Calculated properties

compound  space group  method  D(EF) [per eV per atom]
Sr₂CuAu₂  C2/m, #12  DFT (r2SCAN)  0.44
ordered VFeCoGe₀.₅Si₀.₅  P-4m2, #115  DFT (r2SCAN)  0.30